[r2SCAN+U] CaNi2O4 [I41/amd]: ΔE_hull = 99 meV per atom, density = 4.65 g/cm³
[r²SCAN] LiSr3IrO6 [C2/c]: ΔE_hull = 0.0 meV per atom, atomisation energy per atom = 5.18 eV atom⁻¹, density = 6.21 g/cm³, ΔH_f (incl. SOC) = -2.364 eV atom⁻¹
[r2SCAN+rVV10] ordered SrI0.5Cl1.5 [Amm2]: ΔE_hull = 94 meV per atom, atomisation energy per atom = 4.15 eV atom⁻¹, density = 3.13 g/cm³, ΔH_f (incl. SOC) = -2.603 eV atom⁻¹
[r2SCAN+U] InGaMo2O8 [P-3m1]: ΔE_hull = 178 meV per atom, density = 4.19 g/cm³
[r2SCAN+rVV10] Lu6IrBr10 [P-1]: ΔE_hull = 25 meV per atom, atomisation energy per atom = 4.68 eV atom⁻¹, density = 6.79 g/cm³, ΔH_f (incl. SOC) = -1.738 eV atom⁻¹
[r2SCAN+rVV10] C9H7NO2 [P21]: ΔE_hull = 189 meV per atom, atomisation energy per atom = 5.29 eV atom⁻¹, density = 1.52 g/cm³
[r²SCAN] LiSiSe2 [P-1]: ΔE_hull = 0.0 meV per atom, atomisation energy per atom = 3.69 eV atom⁻¹, density = 3.52 g/cm³
[r²SCAN] Cd2GeAs4 [Pnma]: ΔE_hull = 2 meV per atom, atomisation energy per atom = 2.65 eV atom⁻¹, density = 5.72 g/cm³